Task: estimate the r2SCAN + SOC result for schreibersite (triiron phosphide).
Answer: magneto-crystalline anisotropy energy E_MCA 0.013 meV per magnetic atom, μ₀H_K 0.19 T, magnetic hardness parameter κ 0.23, theoretical maximum energy product 239 kJ/m³ and spin part of the magnetisation 1.79 T
As measured, it has a saturation magnetisation of 1.19 T (tetragonal, 293 K).

Task: estimate the r2SCAN + SOC result for Mn4Cr3V in Pmmm.
Answer: magneto-crystalline anisotropy energy E_MCA 0.0006 meV per magnetic atom and spin part of the magnetisation 0.28 T